First-principles data

r2SCAN gives HfTi4Ir5 in P4/mmm a cell volume of 153.2 Å³ and a number of formula units Z of 1.